First-principles data

SrMnSbF (space group P4/nmm) by r2SCAN, by a search for non-collinear orders → net magnetic moment (non-collinear calculation) 0.00 μB per formula unit